Formula & Space group & Functional & Remark & Result \\
\hline
TiOs$_3$ & Pm$\bar{3}$m, cubic & GGA-PBE & - & unit-cell volume (Z = 1) 58.52 Å³; volume per atom 14.63 Å³ \\
Mn$_6$SSe$_2$Te$_3$ & Pm, monoclinic & r2SCAN+rVV10 & not the ground state & unit cell volume 334.6 Å³; number of formula units Z 1 \\
Mn$_2$In$_2$O$_7$ & Fd$\bar{3}$m, cubic & r2SCAN+U & - & volume of the conventional unit cell (Z = 8) 922.2 Å³; volume per atom 10.48 Å³ \\
La$_2$NiSn & Pnma, orthorhombic & BEEF-vdW & - & cell volume (16 atoms) 456.5 Å³ \\
HfGe2MoTe3O2F16 & C2 & r2SCAN+rVV10 & - & unit cell volume (Z = 4) 1534 Å³; volume per atom 15.34 Å³ \\
Li$_2$InAlSeS$_3$ & Cm, monoclinic & r²SCAN & - & conventional cell volume 349.4 Å³; number of atoms in the cell 16; volume per atom 21.84 Å³ \\
AgPd & P3m1, trigonal & GGA-PBE & - & unit cell volume (Z = 2) 65.77 Å³ \\
FrNaCdS$_2$ & I$\bar{4}$m2, tetragonal & r2SCAN+rVV10 & - & volume of the conventional unit cell (Z = 2) 279.4 Å³; volume per atom 27.94 Å³ \\